DFT results

| formula | space group | theory | result |
|---|---|---|---|
| ScZrTe6 | Pm | r2SCAN+D4 | volume of the conventional unit cell 241.7 Å³; number of formula units Z 1 |
| tetragonal Se₃TeZn₄ | #121 | r2SCAN+D4 | unit cell volume 381.3 Å³; number of formula units Z 2 |